First-principles data

## monoclinic CsAgCeBr5 (space group C2/c)
r2SCAN+U results
unit-cell volume: 1292 Å³
number of formula units Z: 4

## trigonal CsNaPbF6 (space group P312)
SevenNet-l3i5 (machine-learned potential) results
unit-cell volume (9 atoms): 202.4 Å³

## tetragonal SrPt2ZnCd (space group I-4m2)
r2SCAN+SOC results
unit-cell volume: 212.1 Å³
number of formula units Z: 2

## hexagonal NbPdGe (space group P-6m2)
r2SCAN meta-GGA results
unit-cell volume (Z = 1): 47.40 Å³

## CuCNO (space group P63mc)
DFT-LDA results
unit-cell volume (Z = 2): 88.59 Å³
volume per atom: 11.07 Å³

## CaY3In2 (space group Pmma)
r2SCAN meta-GGA results
unit-cell volume (Z = 2): 345.0 Å³
volume per atom: 28.75 Å³

## trigonal K2NaCl3 (space group P-3m1)
r2SCAN meta-GGA results
unit-cell volume: 167.4 Å³
number of formula units Z: 1

## monoclinic Ga4P3F3 (space group C2)
PET-MAD-S 1.6 (machine-learned potential) results
unit-cell volume: 339.1 Å³
number of formula units Z: 2

## CoZr2O5 (space group Cmcm)
r2SCAN+U results
unit-cell volume: 434.6 Å³
number of atoms in the cell: 32

## tetragonal Zr2CoAg (space group P4/mmm)
r2SCAN meta-GGA results
unit-cell volume (Z = 1): 73.20 Å³

## tetragonal Sr2RuS4 (space group I4/mmm)
vdW-DF-cx results
unit-cell volume: 312.1 Å³
number of formula units Z: 2

## rhombohedral Pb3Nb2O8 (space group R-3m)
r2SCAN meta-GGA results
unit-cell volume (hexagonal axes, 39 atoms): 631.4 Å³
volume per atom: 16.19 Å³

## Ge3Si (space group P-4m2)
Tersoff (force field) results
unit-cell volume: 87.74 Å³
number of atoms in the cell: 4

## orthorhombic AlIn3PAs3 (space group Amm2)
SevenNet-l3i5 (machine-learned potential) results
unit-cell volume: 436.6 Å³
number of formula units Z: 2

## monoclinic Hg4SeS3 (space group C2)
r2SCAN meta-GGA results
unit-cell volume (48 atoms): 1251 Å³

## Li2V2Os2SnPb (space group P-4m2)
DFT (PBEsol) results
unit-cell volume (8 atoms): 119.4 Å³
volume per atom: 14.93 Å³

## tetragonal NbRu5Al4 (space group P4/mmm)
MS-B86bl results
unit-cell volume (Z = 1): 139.0 Å³
volume per atom: 13.90 Å³

## triclinic GeTe2Se2S6O18F6 (space group P-1)
r2SCAN+D4 results
unit-cell volume: 579.2 Å³
number of atoms in the cell: 35

## HfN (space group P-6m2)
BLYP results
unit-cell volume (Z = 1): 25.06 Å³
volume per atom: 12.53 Å³

## rock-salt PbSe (space group Fm-3m)
r2SCAN meta-GGA results
unit-cell volume (Z = 4): 235.8 Å³

## PbGeSi (space group P-1)
MACE-MPA-0 (machine-learned potential) results
unit-cell volume (Z = 2): 164.5 Å³

## orthorhombic In4P2BiSb (space group Pmm2)
MACE-MPA-0+D3(BJ) (machine-learned potential) results
unit-cell volume: 247.7 Å³
number of atoms in the cell: 8

## monoclinic Sc2Hf3Pt3Cu2Sn5 (space group C2)
r2SCAN meta-GGA results
unit-cell volume (30 atoms): 622.5 Å³
volume per atom: 20.75 Å³

## WO2Cl2 (space group Pmc21)
SCAN+rVV10 results
unit-cell volume: 233.4 Å³
number of formula units Z: 2

## Pt4Cu (space group I4/m)
r2SCAN meta-GGA results
unit-cell volume: 146.2 Å³
number of formula units Z: 2

## trigonal NaSi (space group P3m1)
vdW-DF results
unit-cell volume (Z = 2): 107.7 Å³

## In2Ga2Sb3As (space group P3m1)
PET-MAD-S 1.6 (machine-learned potential) results
unit-cell volume (8 atoms): 243.3 Å³
volume per atom: 30.42 Å³

## monoclinic Cr2Pd3Pt5 (space group Pm)
PET-OMat-S (machine-learned potential) results
remark: not the ground state
unit-cell volume (Z = 1): 149.6 Å³
volume per atom: 14.96 Å³

## K2BaMgSb2 (space group Pmc21)
HSE06 hybrid DFT results
unit-cell volume (Z = 2): 432.2 Å³

## triclinic RuIrTaSe6 (space group P1)
r2SCAN+rVV10 results
unit-cell volume: 194.8 Å³
number of formula units Z: 1

## tetragonal Ca4S3Se (space group P4/mmm)
DFT (PBEsol) results
unit-cell volume: 185.3 Å³
number of formula units Z: 1

## monoclinic K4Pb2BiSb3 (space group Cm)
r2SCAN meta-GGA results
unit-cell volume: 849.1 Å³
number of atoms in the cell: 20
volume per atom: 42.45 Å³